| Formula | Space group | Method | Remark | Result |
|---|---|---|---|---|
| Mg2TiGeO6 | R3 | r²SCAN | - | cell volume (hexagonal axes, 30 atoms) 299.0 Å³ |
| ordered Mg0.875Hg0.125O | Cmmm | r²SCAN | - | cell volume (32 atoms) 322.0 Å³ |
| In7PSb6 | I-4m2 | r2SCAN+D4 | - | cell volume 934.6 Å³; number of formula units Z 2; volume per atom 33.38 Å³ |
| triberyllium diphosphide | I41/acd | HSEsol | - | cell volume (Z = 32) 2070 Å³; volume per atom 12.94 Å³ |
| Ag3PbP7 | P21/m | r²SCAN | - | cell volume (Z = 2) 461.6 Å³ |
| LaBiIn2O6 | Pmn21 | HSE | - | cell volume 276.6 Å³; number of atoms in the cell 20 |
| PbSi7 | I-42m | r2SCAN+rVV10 | - | cell volume 351.5 Å³; number of formula units Z 2 |
| VMnGa | I4mm | HSE | - | cell volume (Z = 2) 74.60 Å³ |
| elemental sodium | P63/mmc | r²SCAN | - | cell volume (2 atoms) 73.36 Å³ |
| dialuminum trisulfide | R-3 | PET-OMat-S (machine-learned potential) | - | cell volume (hexagonal axes, 30 atoms) 540.6 Å³ |
| HoFe4Ge2 | P42/mnm | r²SCAN | - | cell volume 210.7 Å³; number of atoms in the cell 14 |
| ordered In0.5Ga1.5O3 | Pc | GGA-PBEsol | - | cell volume (20 atoms) 202.4 Å³ |
| Al4NP2As | Pmm2 | r2SCAN+rVV10+SOC | - | cell volume 142.4 Å³; number of formula units Z 1; volume per atom 17.80 Å³ |
| HfGeTe4 | Cmc21 | vdW-DF-cx | - | cell volume 683.5 Å³; number of formula units Z 4 |
| 3C-carborundum | F-43m | GGA-PBEsol | - | cell volume (Z = 4) 82.82 Å³ |
| K2ZnSbH | P21/m | r2SCAN+rVV10 | - | cell volume (Z = 2) 282.8 Å³ |
| AlInB4N2Sb4 | Cm | r²SCAN | - | cell volume 401.2 Å³; number of formula units Z 2 |
| aluminum(III) oxide | R-3 | rSCAN | - | cell volume (hexagonal axes) 265.8 Å³; number of atoms in the cell 30; volume per atom 8.860 Å³ |
| Mg4ZnSe5 | R3m | PET-OMAD-S (machine-learned potential) | - | cell volume (hexagonal axes) 760.6 Å³; number of formula units Z 3 |
| InGa3Al2N6 | P3m1 | GGA-PBEsol | - | cell volume 140.5 Å³; number of formula units Z 1; volume per atom 11.71 Å³ |
| Ba3WO6 | P21/c | r²SCAN | - | cell volume (Z = 2) 339.4 Å³ |
| zirconium monosilicide | P63/mmc | GGA-PBEsol | - | cell volume (Z = 2) 80.37 Å³; volume per atom 20.09 Å³ |
| MnCl2 | Fm-3m | LDA | not the ground state | cell volume (Z = 4) 234.3 Å³; volume per atom 19.53 Å³ |
| ZnAl2GeN4 | I-42m | r2SCAN+rVV10 | - | cell volume 172.8 Å³; number of atoms in the cell 16 |